First-principles data

With PET-MAD-S 1.6+D3(BJ) (machine-learned potential), we obtain for a sheet of W2S3Se [Cm] (1 layer) a cleavage energy E_cl of 0.51 J/m2.

Calculations on a nanosheet of δ-GaSe [No. 186] (1L) with PBE+D4 yield a cleavage energy E_cl of 0.34 J/m2.